Crystal & Space group & Theory & DOS at E$_F$ [per eV per atom] \\
\hline
Au1 S1 Y3 & Pnma, orthorhombic & r²SCAN+rVV10 & 0.43 \\